DFT results

Hg2PbCl6 (P-1) by r²SCAN+rVV10 -> calculated lowest direct bandgap 3.09 eV, bandgap calculated with spin–orbit coupling (SOC) 2.74 eV
SnAs2Se4 (R-3m) by DFT-HSE06 -> calculated lowest direct bandgap 0.70 eV, bandgap calculated with spin–orbit coupling (SOC) 0.52 eV, calculated smallest direct gap including spin–orbit coupling (SOC) 0.66 eV
ThPb3Na2Se6 (C2/m) by DFT-HSE06 -> calculated lowest direct bandgap 2.24 eV, bandgap calculated with spin–orbit coupling (SOC) 1.80 eV, calculated smallest direct gap including spin–orbit coupling (SOC) 1.80 eV